{"formula": "SrNiIrO6", "sg": "P312", "xc": "r²SCAN+U", "incompressibility [GPa]": 112}
{"formula": "BeLi₂GeO₄", "sg": "Pc, no. 7", "xc": "r²SCAN+rVV10", "total magnetic moment per atom [Bohr magnetons per atom]": 0.0}
{"formula": "MgPt5", "sg": "Cmmm", "xc": "r2SCAN", "electronic density of states at the Fermi level N(E_F) [per eV per atom]": 0.74}
{"formula": "Au₄Y₃Ca", "sg": "R3̄m, no. 166", "xc": "r2SCAN", "ε_2 at 3 eV excluding the intraband (Drude) term": 7.2, "ε_2 at 5 eV excluding the intraband (Drude) term": 6.3}
{"formula": "WBaF₈", "sg": "Pmma, no. 51", "xc": "r2SCAN", "ρ [g/cc]": 5.96, "ΔE vs. competing phases [meV atom⁻¹]": -15, "atomisation energy per atom [eV per atom]": 5.00}
{"formula": "HfO₂(101̄) [P2₁/c] on Pt(100) [Fm3̄m]", "xc": "r²SCAN+rVV10", "remark": "an idealized interface; this method failed its lab check", "inverse interfacial capacitance density including ionic relaxation [m²/F]": 0.8, "static EOT adder with relaxed ions [Å]": 0.3}
{"formula": "bilayer with PtSeTe on top of PtSTe", "xc": "r²SCAN+rVV10 with HSE06 band edges", "remark": "this method failed a lab check: barrier for holes", "barrier height for holes going from PtSTe to PtSeTe [eV]": -0.149}
{"formula": "silicon disulfide", "sg": "P2₁/c, no. 14", "case": "p-type transport", "xc": "HSE06 + SOC", "thermoelectric power (TEP) at 900 K with doping of 1e+18 per cubic centimetre [uV/K]": 808, "thermoelectric power (TEP) at 900 K with doping of 1e+19 per cubic centimetre [uV/K]": 610, "thermoelectric power (TEP) at 900 K with doping of 1e+20 per cubic centimetre [uV/K]": 412, "thermoelectric power (TEP) at 900 K with doping of 1e+21 per cubic centimetre [uV/K]": 214}
{"formula": "WK₂Br₆", "sg": "I4/m, no. 87", "xc": "HSE06", "max. abs. magnetic moment per W atom (within atomic spheres) [μB]": 1.34}
{"formula": "rhombohedral Sb", "sg": "R-3m", "xc": "AM05", "incompressibility [GPa]": 40, "experiment": "bulk modulus 39.8 GPa"}
{"formula": "MnAgZn6", "sg": "P4/mmm", "xc": "r2SCAN", "color coordinate L*": 85, "a* value": 0.00, "CIELAB b*": 2, "CIELAB chroma C*": 2}
{"formula": "PdLi₂Rb₂O₄", "sg": "C2/m, no. 12", "xc": "r2SCAN", "E_above_hull [meV atom⁻¹]": 4, "atomisation energy per atom [eV per atom]": 3.62, "ρ [g/cc]": 5.08}
{"formula": "Ir₃Sc₂Y", "sg": "P4/mmm, no. 123", "xc": "r2SCAN", "incompressibility [GPa]": 164}
{"formula": "(213̄0)-oriented copper(I) thiocyanate surface", "sg": "P6₃mc, no. 186", "case": "terminated by CuSCN over CuSCN, from the bulk band edges", "xc": "r2SCAN", "E_vac − E_CBM [eV]": 3.0}
{"formula": "AgPt₉Fe₂", "sg": "P4/mmm, no. 123", "xc": "r²SCAN + SOC", "MCA constant [MJ/m³]": -1.51, "E_MCA [meV per magnetic atom]": -0.85, "spin magnetization [T]": 0.63}
{"formula": "Ga₂CoMn₃W₂", "sg": "I4mm, no. 107", "xc": "MACE-MPA-0 (machine-learned potential)", "remark": "doubtful: the cell and its end members may not have kept one structure", "enthalpy of mixing ΔH_mix from the P4/mmm end members WCo₂Ga and WMn₂Ga [meV atom⁻¹]": 15.65}
{"formula": "InBa₄Te₅", "sg": "I4, no. 79", "xc": "r²SCAN+rVV10", "Pugh's ductility index (B/G)": 1.99, "speed of sound (longitudinal) [km s⁻¹]": 3.13, "transverse elastic wave velocity v_t [km s⁻¹]": 1.71, "mean sound speed [km s⁻¹]": 1.91, "Debye temp. [K]": 165, "κ_ph,min [W m-1 K-1]": 0.31}
{"formula": "strontium aluminum fluoride", "sg": "P2₁/c, no. 14", "case": "self-localized hole", "xc": "r2SCAN", "E_trap [eV]": 1.99, "energy level above the valence band maximum [eV]": 4.68, "lattice distortion energy [eV]": 2.69}
{"formula": "SnCa₂GeCl₈", "sg": "P1̄, no. 2", "xc": "HSE06", "remark": "doubtful: it includes the strain energy of another functional's geometry", "enthalpy of mixing ΔH_mix from the C2/m end members CaSnCl₄ and CaGeCl₄ [meV atom⁻¹]": 2.570}
{"formula": "zinc silicon nitride", "sg": "R3m, no. 160", "case": "at 10 GPa", "xc": "PBEsol on HSE06 bands + SOC", "remark": "doubtful", "hole mobility μ_h at 300 K (averaged over directions) [cm2/V·s]": 60.24, "basal-plane hole mobility at 300 K [cm2/V·s]": 82.86, "μ_h (∥ c, 300 K) [cm2/V·s]": 14.99}
{"formula": "Sc₂CaTe₄", "sg": "I422, no. 97", "xc": "r2SCAN", "cell volume per atom [Å³/atom]": 35}
{"formula": "Pt₉Ta₂Mg", "sg": "P4/mmm, no. 123", "xc": "r2SCAN", "elastic tensor component C11 [GPa]": 374, "elastic tensor component C12 [GPa]": 186, "elastic tensor component C13 [GPa]": 187, "elastic tensor component C33 [GPa]": 355, "elastic tensor component C44 [GPa]": 132, "elastic tensor component C66 [GPa]": 136}
{"formula": "RhBi₆O₁₂", "sg": "R3̄, no. 148", "xc": "r2SCAN", "ρ [g/cc]": 9.11, "atomisation energy per atom [eV per atom]": 3.93}
{"formula": "Ga₂PdZr", "sg": "P4/mmm, no. 123", "xc": "r2SCAN", "ω_p [eV]": 5.55, "Fermi-surface rms average of v_F [×10⁵ m/s]": 6.52, "product of electrical resistivity ρ and carrier mean free path λ [×10⁻¹⁶ Ω m²]": 10.8, "smallest intraband plasma frequency [eV]": 5.09, "Drude plasma energy (maximum over directions) [eV]": 5.76, "ρ × λ (best axis) [×10⁻¹⁶ Ω m²]": 10.2}